Calculated properties

Compound & Space group & Case & Theory & Remark & Result \\
\hline
rhombohedral In7B6Se6 & R-3, no. 148 & - & DFT (r2SCAN) & - & volumetric mass density 4.40 g/cc; energy relative to competing phases 96 meV/atom; atomisation energy per atom 3.97 eV/atom \\
triclinic RbTcHCl6 & P1, no. 1 & - & r²SCAN+rVV10 & - & m*_h (6° off [01−1]) 2.7 m0; m*_h (3° off [011]) 6.6 m0; hole effective mass at 4 degrees from the direction perpendicular to the bc plane 31 m0 \\
GeSe2 & Ibam & electrons & HSE06 with spin–orbit coupling & - & thermopower at 300 K for a doping level of 1e+18 cm⁻³ -394 uV/K; thermopower at 300 K for a doping level of 1e+19 cm⁻³ -205 uV/K; thermopower at 300 K for a doping level of 1e+20 cm⁻³ -65 uV/K \\
crystalline HfAlN2/amorphous HfO2, interfacial oxygen 4.5 nm⁻² & - & - & DFT (r2SCAN) & a learned potential made the glass & Φ_m,vac (separated metal slab) 5.418 eV \\